First-principles data

crystal, symmetry, method, result
In3BP4, "P-4m2, no. 115", MS0, unit cell volume (Z = 1) 174.4 Å³
MgAs2O5, "P-1, no. 2", DFT (r2SCAN), cell volume 765.6 Å³; number of formula units Z 6; volume per atom 15.95 Å³
CaZrIr2Al, "I-4m2, no. 119", HSE12s, volume of the conventional unit cell (Z = 2) 200.7 Å³; volume per atom 20.07 Å³
Au2In2Bi, P3m1, PET-OMAD-S (machine-learned potential), unit cell volume 122.9 Å³; number of formula units Z 1
Ti3Nb2Co, "P4/mmm, no. 123", MACE-MPA-0 (machine-learned potential), unit-cell volume (6 atoms) 96.85 Å³; volume per atom 16.14 Å³
Li3In, "Fm-3m, no. 225", DFT-PBE, unit cell volume (Z = 4) 294.4 Å³; volume per atom 18.40 Å³
Ga6Sb3SeS2, "C2/m, no. 12", DFT-PBEsol, unit cell volume 496.9 Å³; number of atoms in the cell 24
MgZrPdZn, "F-43m, no. 216", hybrid DFT (HSE06), unit cell volume 277.9 Å³; number of atoms in the cell 16; volume per atom 17.37 Å³
La3Bi2Te, "Immm, no. 71", hybrid DFT (HSE06), unit cell volume (Z = 2) 426.3 Å³; volume per atom 35.52 Å³
SrFe2O4, P21/m, r²SCAN+U, volume of the unit cell (14 atoms) 183.8 Å³; volume per atom 13.13 Å³
La3GaO6, "Cmc21, no. 36", DFT (r2SCAN), volume of the unit cell 631.6 Å³; number of atoms in the cell 40; volume per atom 15.79 Å³
rock-salt GeSe, -, DFT-PBEsol, volume of the conventional unit cell (8 atoms) 171.5 Å³
NaSnNbBiO6, "F-43m, no. 216", DFT (r2SCAN), unit cell volume 572.6 Å³; number of formula units Z 4
Mg4HgS5, "Cmc21, no. 36", r²SCANh, unit cell volume 928.4 Å³; number of atoms in the cell 40; volume per atom 23.21 Å³
As2OS2, "C2/m, no. 12", rev-vdW-DF2, volume of the unit cell (Z = 4) 379.0 Å³; volume per atom 18.95 Å³
Mg2GeSi, "Amm2, no. 38", DFT-PBEsol, unit-cell volume 152.3 Å³; number of formula units Z 2
C2ClNO, "P-1, no. 2", r²SCAN+D3(BJ), cell volume (Z = 2) 168.5 Å³
Ga3AlP4, "P-4m2, no. 115", DFT (LDA), unit cell volume 158.3 Å³; number of atoms in the cell 8
thortveitite-type Lu2Si2O7, -, DFT (r2SCAN), unit cell volume (22 atoms) 275.9 Å³
Ba2(CO3)(TeO3), Pm, DFT (r2SCAN), unit-cell volume (Z = 1) 170.3 Å³; volume per atom 17.03 Å³
In4PAs2Sb, "Pmm2, no. 25", GFN1-xTB (tight binding), cell volume 232.3 Å³; number of formula units Z 1
SnF2, "P42/mnm, no. 136", DFT-PBEsol, unit cell volume 113.6 Å³; number of formula units Z 2
RaAuOF, "P4/nmm, no. 129", hybrid DFT (HSE06), unit cell volume (8 atoms) 147.5 Å³
ZrTiNb2N4, "P3m1, no. 156", PET-OMat-S (machine-learned potential), volume of the unit cell 87.10 Å³; number of formula units Z 1